[DFT (r2SCAN)] AsB2P (space group Pca21): net magnetic moment = 0.00 μB/formula unit
[DFT (r2SCAN)] K2PbZnO4 (space group P2/c): net magnetic moment = 0.00 μB/formula unit
[DFT (r2SCAN)] Cu2Se (space group P-1): net moment per formula unit = 0.00 μB
[DFT (r2SCAN)] Lu-Co-Ni compound Lu2Co3Ni (space group P4332): net moment per formula unit = 3.52 μB
[r2SCAN+rVV10] KCuCl3 (potassium trichlorocuprate(II)) (space group C2/m): total spin moment = 0.00 μB per formula unit
[DFT (r2SCAN)] B10N2Zr7 (space group P-3m1): magnetic moment = 0.00 μB/formula unit
[DFT (r2SCAN)] KTi4Mo2N7 (potassium titanium molybdenum nitride) (space group P-3m1): magnetic moment per formula unit = 0.00 μB
[DFT (r2SCAN)] Y8Al7VO24 (yttrium aluminum vanadium oxide) (space group P-1) (remark: the magnetic order is undecided): magnetic moment per formula unit = 2.0 μB